Simulation summary

| crystal | symmetry | system | method | remark | result |
|---|---|---|---|---|---|
| Ge3AsO4F3 | No. 146 | at a pressure of 4 GPa | r2SCAN | - | volume 14.3 Å³ per atom |
| ZnCrO4 | No. 63 | electrons as charge carriers | HSE06 + SOC | - | highest power factor over relaxation time (300 K) 11 ×10¹⁰ W/(m K² s); highest power factor over relaxation time (600 K) 27 ×10¹⁰ W/(m K² s); highest power factor over relaxation time (900 K) 35 ×10¹⁰ W/(m K² s) |
| Ba2Ca2AsBiS | No. 107 | fixed Ba2Ca2SbBiS cell | PBEsol | - | electron effective mass 0.19 electron masses |
| In4AlP4Bi | No. 44 | - | PBEsol | without LO-TO splitting | highest zone-center phonon 381 cm⁻¹ |
| C10H8N2S2 | C2221 | - | r²SCAN+rVV10 | - | hole mass (along a) 6.8 m_e; hole mass (along b) 7.1 m_e; hole mass (along c) 28 m_e |
| Zr0.25Mg0.75 | No. 194 | substitutionally disordered alloy | r2SCAN | - | mixing energy 60.3 meV/atom; interaction parameter 0.322 eV per shared site; density 3.02 g/cm³; volume above Vegard's law -1.2 % |
| β-La2WO6 | P212121 | - | r2SCAN | - | rms displacement along one axis at 298 K (La) 0.086 Å; rms displacement along one axis at 298 K (W) 0.066 Å; rms displacement along one axis at 298 K (O) 0.097 Å |
| C5H11MnNO6 | No. 9 | - | HSE06 | - | calculated band gap 4.96 eV |
| Y2Rh3Cu | No. 166 | - | r2SCAN | - | elastic constant (C11) 229 GPa; elastic constant (C12) 111 GPa; elastic constant (C13) 104 GPa; elastic constant (C33) 239 GPa; elastic constant (C44) 37.9 GPa; elastic constant (C14) 10.5 GPa |
| Mg30FeCrO32 | No. 47 | - | r²SCAN+U | - | volume 9.4 Å³ per atom |
| CaCu2GeS4 | No. 121 | - | r2SCAN | - | powder d 15.7 pm/V; largest d with pump and harmonic polarised alike 21.5 pm/V; Miller ratio 0.084 pm/V |
| Ni2Pt | No. 63 | - | r2SCAN | - | calculated band gap with spin-orbit coupling 0.00 eV |
| ScAu2Zn | P4/mmm | - | r2SCAN | - | nearest neighbours (Au–Zn) 2.77 Å; nearest neighbours (Sc–Au) 2.90 Å |
| B2 IrGa | - | - | r2SCAN | - | shear modulus 69 GPa; Young's modulus 188 GPa |
| Ba2GaSiP | No. 11 | - | r²SCAN+rVV10 shifted to the HSE06 gap | - | refractive index at 589 nm (along b) 2.90; refractive index at 589 nm (along c) 3.06; refractive index at 589 nm (perpendicular to the bc plane) 3.63 |
| BaSi(PO4)2 | No. 12 | substitutional chlorine on the oxygen site (Cl_O), most favourable growth environment for this defect, position 4i, (x, y, z) = (0.32, 0, 0.88) | r²SCAN with HSE06 band edges | - | formation energy with Fermi level at valence band top (charge +1) -1.44 eV; formation energy with Fermi level at valence band top (charge 0) 3.00 eV; formation energy with Fermi level at valence band top (charge -1) 6.96 eV |